Calculated properties

cubic SrF₂(111) on top of orthorhombic SiS₂(100) / r²SCAN+rVV10 / ideal work of separation: 0.150 J/m² / minimum distance across the interface d_min: 3.09 Å / interface dipole: 0.0882 eV
rhombohedral Al₂O₃(011̄2) on top of low-BaSi₂O₅(100) / r²SCAN+rVV10 / ideal work of separation: 0.771 J/m² / minimum distance across the interface d_min: 1.88 Å / interface dipole: 3.30 eV
rhombohedral CdCl₂(0001) on top of cubic PbTe(100) / r²SCAN+rVV10 / ideal work of separation: 0.238 J/m² / minimum distance across the interface d_min: 3.76 Å / interface dipole: -0.0990 eV
B1 NdSb(100) on top of monoclinic Ba₃P₁₄(010) / r²SCAN+rVV10 (remark: this method failed a lab check: work of separation) / ideal work of separation: 0.48 J/m²